Computed values

amorphous Al$_{0.65}$Si$_{0.35}$O$_{1.137}$N$_{0.359}$ by HSE (remark: a learned potential made the glass) → theoretical band gap including tail states 4.326 eV
amorphous Si66Al29Sr5 oxynitride with 10% N by HSE (remark: a learned potential made the glass) → theoretical band gap including tail states 4.853 eV
amorphous 76.5SiO$_{2}$–16.7Y$_{2}$O$_{3}$–6.8Ta$_{2}$O$_{5}$ (mol%) by HSE (remark: a learned potential made the glass) → theoretical band gap including tail states 5.312 eV